First-principles data

Compound & Symmetry & Theory & Remark & Result \\
\hline
CuZn8 & I4/mmm & r²SCAN & - & unscreened plasma energy of the conduction electrons 9.87 eV; lowest unscreened intraband plasma energy over electric-field directions 9.71 eV; lowest plasmon frequency 12.06 eV; plasmonic figure of merit −ε′/ε″ at 633 nm 3.1; fraction of incident sunlight absorbed by an opaque specimen 11 %; luminous transmittance T_lum for a 10 nm thin film 20 % \\
AuIn & Cmcm & r²SCAN & - & mean Bader charge on gold atoms -0.76 e; mean Bader charge on indium atoms 0.76 e \\
niobium(IV) sulfide & P1 & r²SCAN+rVV10 & - & V/N 19.9 A^3/atom \\
Zr2ZnGa3 & R-3m & r²SCAN & - & abs(CQ) for Zn 7.96 MHz; highest-frequency Zn NQR line 2.39 MHz; gallium electric field gradient (Vzz) 4.85 ×10²¹ V/m²; ηQ(Ga) 0.62; abs(CQ) for Ga 20.0 MHz; highest-frequency Ga NQR line 10.6 MHz \\
SnPbCl2I2 & P-1 & B1WC & doubtful: it includes the strain energy of another functional's geometry & formation energy referenced to the C2/m phases of PbClI and SnClI 0.275 meV per atom \\
CsMgZn3As3 & Pmm2 & PET-MAD-S 1.6 (machine-learned potential) & - & V/N 24.0 A^3/atom \\
Sc9Ni5Ge8 & Immm & r²SCAN & - & scandium phonon band centre 196 cm-1; nickel phonon band centre 170 cm-1; germanium phonon band centre 178 cm-1 \\
Cu2Al2Te3Se & C2 & r²SCAN+rVV10 & - & minimum Al–Se interatomic distance 2.43 Å; minimum Cu–Se interatomic distance 2.43 Å; minimum Cu–Te interatomic distance 2.56 Å \\